Task: estimate the r²SCAN result for BaSr$_6$Zn$_2$ intermetallic (space group C2/m, monoclinic).
Answer: atomic volume 44.8 Å³ per atom

Q: What does r2SCAN with spin–orbit coupling give for the lithium barium gold selenide LiBaAuSe$_2$ (space group Cmme, orthorhombic)?
A: The spin splitting of the valence band is 0.00 meV, the k-linear spin-splitting coefficient of the valence band is 0.00 eV Å, the spin-splitting energy ΔE (CB) is 0.00 meV and the conduction-band spin-splitting coefficient α is 0.00 eV Å.